| compound | symmetry | system | functional | harmonic heat capacity at 298 K by r2SCAN [J/(mol K)] |
|---|---|---|---|---|
| FeCoB2 | Pmc2_1 | - | r²SCAN, harmonic, at constant volume | 71.2 |
| LiGeBO4 | I-4 | - | r²SCAN, harmonic, at constant volume | 105.7 |
| Sc3TiN4 | Pm-3m | element: Ti | r²SCAN, harmonic, at constant volume | 148.0 |
| kyawthuite (BiSbO4) | - | - | r²SCAN, harmonic, at constant volume | 114.6 |
| Sc3TiCo4 | Im-3m | - | r²SCAN, harmonic, at constant volume | 184.0 |
| Ti2CSb | P6_3/mmc | - | r²SCAN, harmonic, at constant volume | 82.8 |
| Nb12SnGe3 | Fm-3 | - | r²SCAN, harmonic, at constant volume | 381 |
| FeNiPt | Imm2 | - | r²SCAN, harmonic, at constant volume | 70.5 |
| stannite Cu2HgSnSe4 | I-42m | - | r²SCAN, harmonic, at constant volume | 192.0 |
| HoZnAsO | R-3m | - | r²SCAN+rVV10, harmonic, at constant volume | 89.6 |
| Tl2PdAs4Se8 | P-1 | - | r²SCAN+rVV10, harmonic, at constant volume | 358 |
| Ca2Sb2O7 | Imma | - | r²SCAN+rVV10, harmonic, at constant volume | 207 |